{"formula": "Hg2PdZn2", "sg": "R-3m", "xc": "r²SCAN+SOC", "volume of the conventional unit cell (hexagonal axes, 15 atoms) [Å³]": 254.2}
{"formula": "LuNaO2", "sg": "P63/mmc", "xc": "BEEF-vdW", "cell volume V [Å³]": 110.4, "number of atoms in the cell": 8}